First-principles data

Li2MnFeO4 (C2/c) was studied in PBE+U, where its cell volume V equals 303.0 Å³, its number of formula units Z equals 4 and its volume per atom equals 9.470 Å³.